Computed values

crystal  space group  case  method  result
InNZr2  P6_3/mmc, hexagonal  [0001] axis strained uniaxially by +0.75%  hybrid DFT (HSE06)  calculated energy band gap 0.0 eV
CsEuPSe4  P2_1/m, monoclinic  -  hybrid DFT (HSE06)  calculated minimum vertical gap between the valence and conduction bands 1.48 eV
Pt7ZnSi2  I4/mmm  (100) surface, 5.9 Å film  DFT (r2SCAN)  mean nearest-neighbour distance 2.468 Å; slab thickness d between the centres of the outermost atoms 4.024 Å; min. internuclear distance 2.368 Å
Ni4O8Sr  R-3m, rhombohedral  -  optB88-vdW  spin polarization near EF 49.95 %